At the r²SCAN level, Sn₂AuPdLa (No. 11) shows a cell volume of 234.5 Å³ and a number of formula units Z of 2.

At the MACE-MPA-0 (machine-learned potential) level, Al₆NiCoRh₄ (No. 12) shows a unit cell volume (Z = 2) of 312.9 Å³ and a volume per atom of 13.04 Å³.

According to AM05, tungsten monophosphide (No. 194) has a conventional cell volume (Z = 4) of 113.0 Å³.

According to r2SCAN+D3(BJ), chalcopyrite AIS (No. 122) has a cell volume V of 387.6 Å³ and a number of formula units Z of 4.

At the revTPSS level, Au₂Pt₉Mn (No. 123) shows a volume of the unit cell of 182.0 Å³, a number of formula units Z of 1 and a volume per atom of 15.17 Å³.

According to CHGNet 0.3.0 (machine-learned potential), TiFeLaSrO₆ (No. 216) has a unit-cell volume (Z = 4) of 492.4 Å³ and a volume per atom of 12.31 Å³.

At the r²SCAN level, Sc₄PTe₂Se (No. 10) shows a unit-cell volume of 179.3 Å³ and a number of atoms in the cell of 8.

At the PET-OMat-S (machine-learned potential) level, NaGeI₃ (No. 11) shows a volume of the unit cell (10 atoms) of 418.1 Å³.